First-principles data

Y₄InAsTe₂ (P2/m, #10) / r²SCAN+rVV10 / conventional cell volume (8 atoms) 225.1 Å³
NaAlI₄ (sodium tetraiodoaluminate) (Pmn2₁, #31) / r²SCAN+rVV10 / conventional cell volume 479.4 Å³ / number of formula units Z 2 / volume per atom 39.95 Å³
corundum-type V2O3 (R-3c) / PET-OMat-S (machine-learned potential) / conventional cell volume (hexagonal axes, Z = 6) 321.7 Å³
CaPd4In2Sn (R-3m) / hybrid DFT (HSE06) / conventional cell volume (hexagonal axes) 444.3 Å³ / number of formula units Z 3
MgCu4Sn (F-43m) / DFT (r2SCAN) / conventional cell volume 341.4 Å³ / number of atoms in the cell 24
Ga₄PAs₃ (R3m, #160) / DFT (LDA) / conventional cell volume (hexagonal axes) 524.7 Å³ / number of atoms in the cell 24
Nb₄PbC₂ (R3̄m, #166) / DFT (r2SCAN) / conventional cell volume (hexagonal axes) 326.2 Å³ / number of formula units Z 3
CsN₂ (I4/mmm, #139) / hybrid DFT (HSE06) / conventional cell volume 159.5 Å³ / number of atoms in the cell 6
Ni₃PtPd₈Tl₄ (I4/mmm, #139) / DFT (PBEsol) / conventional cell volume 495.8 Å³ / number of formula units Z 2
InGaTe₂ (P6₃mc, #186) / DFT (LDA) / conventional cell volume 249.3 Å³ / number of formula units Z 2
Eu₂PdPtGe₆ (Amm2, #38) / hybrid DFT (HSE06) / conventional cell volume 405.5 Å³ / number of formula units Z 2
Sn₂PbSi₅ (Cm, #8) / hybrid DFT (HSE06) / conventional cell volume 408.8 Å³ / number of atoms in the cell 16 / volume per atom 25.55 Å³
YCuIn (P6̄2m, #189) / r²SCAN+rVV10 / conventional cell volume 185.8 Å³ / number of formula units Z 3 / volume per atom 20.64 Å³
Ba₂Pd₂Pt (Immm, #71) / DFT (r2SCAN) / conventional cell volume (Z = 2) 252.3 Å³
Eu₅Nb₄SbO₂₀ (I4₁/a, #88) / DFT (r2SCAN) / conventional cell volume 1548 Å³ / number of formula units Z 4
BaTiTe₃ (P6₃/mmc, #194) / DFT (r2SCAN) / conventional cell volume 326.0 Å³ / number of atoms in the cell 10
LiAlS₂ (lithium aluminum disulfide) (I4̄2d, #122) / PET-OMAD-S (machine-learned potential) / conventional cell volume 312.5 Å³ / number of formula units Z 4
MgCdHgS₃ (P3m1, #156) / PET-OMat-S (machine-learned potential) / conventional cell volume 152.2 Å³ / number of formula units Z 1
Mo₃Al (Immm, #71) / PW91 / conventional cell volume 125.2 Å³ / number of atoms in the cell 8 / volume per atom 15.65 Å³
GaAlB₃N₅ (R3m, #160) / BLYP+D3 / conventional cell volume (hexagonal axes, Z = 3) 244.4 Å³
R8 Ge (R-3) / PET-OMAD-S (machine-learned potential) / conventional cell volume (hexagonal axes, 24 atoms) 489.4 Å³ / volume per atom 20.39 Å³
HfSc3Co2 (Fmm2) / DFT (PBEsol) / conventional cell volume (24 atoms) 425.0 Å³ / volume per atom 17.71 Å³
HfSSe (Pm, #6) / rev-vdW-DF2 / conventional cell volume (12 atoms) 281.3 Å³
In₂HfI₂Br₄ (C2/m, #12) / r²SCAN+rVV10 / conventional cell volume (18 atoms) 611.8 Å³ / volume per atom 33.99 Å³
NbO2 (I41/amd) / r²SCAN+SOC / conventional cell volume (12 atoms) 141.8 Å³
AgHgF₄ (I4/mcm, #140) / DFT (r2SCAN) / conventional cell volume 337.0 Å³ / number of atoms in the cell 24
Cu₁₂Co₂Te₁₃ (P1, #1) / DFT (r2SCAN) / conventional cell volume (Z = 1) 660.4 Å³ / volume per atom 24.46 Å³
La2Pt8NiPd (P63/mmc) / DFT (r2SCAN) / conventional cell volume 436.6 Å³ / number of formula units Z 2
Nb₄Rh₄Sn₃Sb (P4̄3m, #215) / HSE03 / conventional cell volume 231.7 Å³ / number of atoms in the cell 12 / volume per atom 19.31 Å³
TbNi2B5C (Imm2) / DFT (r2SCAN) / conventional cell volume (Z = 2) 160.4 Å³
SiO₂ (silica) (R32, #155) / DFT (r2SCAN) / conventional cell volume (hexagonal axes) 430.4 Å³ / number of atoms in the cell 27
ZnPt₂S₃ (I4̄m2, #119) / hybrid DFT (HSE06) / conventional cell volume 229.0 Å³ / number of formula units Z 2 / volume per atom 19.08 Å³